1. Co5TaZn4 (P4/mmm): PBEsol conventional cell volume 118.9 Å³, number of atoms in the cell 10